First-principles data

La3IrZn3 (space group No. 12) by r2SCAN => bare conduction-electron plasma energy E_p 2.90 eV, unscreened plasma energy (minimum over polarisation directions) 2.30 eV, lowest bulk plasmon energy 12.24 eV, −ε_1/ε_2 at 633 nm 0.25, solar absorptance α_s (opaque) 39 %, VLT (10 nm film) 27 %
BaPt4Ge12 (space group Im-3) by r2SCAN => bare conduction-electron plasma energy E_p 3.43 eV, lowest bulk plasmon energy 16.24 eV, −ε_1/ε_2 at 633 nm 0.03, solar absorptance α_s (opaque) 38 %, VLT (10 nm film) 31 %, average interband contribution to Im(ε) in the 800–2500 nm range 56
Sc2InTe4 (space group No. 63) by r2SCAN+rVV10 => bare conduction-electron plasma energy E_p 1.52 eV, unscreened plasma energy (minimum over polarisation directions) 0.72 eV, lowest bulk plasmon energy 15.72 eV, onset of interband transitions 0.50 eV, solar absorptance α_s (opaque) 59 %, VLT (10 nm film) 27 %
PuPd (space group No. 62) by r2SCAN => bare conduction-electron plasma energy E_p 3.06 eV, lowest bulk plasmon energy 11.70 eV, −ε_1/ε_2 at 633 nm 0.05, solar absorptance α_s (opaque) 44 %, VLT (10 nm film) 26 %, spectral extent of optical hyperbolicity 0.00 eV
Sc5Ni4In (space group P4/mmm) by r2SCAN => bare conduction-electron plasma energy E_p 5.07 eV, unscreened plasma energy (minimum over polarisation directions) 3.45 eV, lowest bulk plasmon energy 13.20 eV, solar absorptance α_s (opaque) 43 %, VLT (10 nm film) 41 %, spectral extent of optical hyperbolicity 0.00 eV
NiPtAl2 (space group No. 123) by r2SCAN => bare conduction-electron plasma energy E_p 7.05 eV, unscreened plasma energy (minimum over polarisation directions) 6.73 eV, lowest bulk plasmon energy 20.00 eV, solar absorptance α_s (opaque) 36 %, VLT (10 nm film) 30 %, spectral extent of optical hyperbolicity 0.00 eV
Hf2InAl (space group P4/mmm) by r2SCAN => bare conduction-electron plasma energy E_p 4.92 eV, unscreened plasma energy (minimum over polarisation directions) 2.88 eV, lowest bulk plasmon energy 16.13 eV, solar absorptance α_s (opaque) 43 %, VLT (10 nm film) 28 %, spectral extent of optical hyperbolicity 0.00 eV
ThIr2 (space group No. 227) by r2SCAN => bare conduction-electron plasma energy E_p 4.12 eV, lowest bulk plasmon energy 14.41 eV, solar absorptance α_s (opaque) 40 %, VLT (10 nm film) 13 %, average interband contribution to Im(ε) in the 800–2500 nm range 40